DFT results

Crystal & Space group & measured & Method & Result \\
\hline
BeS & P6$_{3}$mc & - & DFT (r2SCAN) & ordinary index of refraction n$_{o}$ (E ⊥ c) 2.223; n (E ∥ c) 2.225 \\
α-HIO$_{3}$ & - & refractive index = 1.98 (α, at 633 nm), refractive index = 1.96 (α, single crystal, at 633 nm, along c) & DFT (r2SCAN) & n$_{a}$ 1.924; refractive index for light polarized along the b axis 2.096; n (E ∥ c) 2.038 \\